When La2PtGa3 (Imm2, No. 44) is calculated with TM (remark: doubtful: it includes the strain energy of another functional's geometry), the enthalpy of formation is -0.83 eV/atom. We ran r2SCAN+rVV10 with HSE06 band edges on Pr on Sc's site in Sc2TeSe2 (Immm) (in the growth that favours it most) and found that its formation energy at the VBM for charge state 0 is 0.83 eV. We ran r2SCAN+U on NiPtIrO6 (P-31c, No. 163) and found that its bulk modulus B is 154 GPa. We ran r2SCAN meta-GGA on LaMoB3 (P21/m, No. 11) and found that its reflectivity at 450 nm is 50 %, its reflectivity at 550 nm is 50 %, its reflectivity at 633 nm is 53 % and its reflectivity at 650 nm is 54 %.